Within LDA, SrMnPbBi (I4/mmm) (remark: not the ground state) is found to have a volume of the unit cell (Z = 4) of 429.9 Å³ and a volume per atom of 26.87 Å³.
Nb2Ta2GeSi (P4mm, No. 99) was studied in r²SCAN, where its volume of the unit cell equals 101.5 Å³ and its number of atoms in the cell equals 6.